First-principles data

Mg3Zn2Ga3 (space group Pmmm)
functional: r²SCAN, with independent particles
365 nm k value of the film: 3.94
365 nm refractive index (RI) of the film: 0.82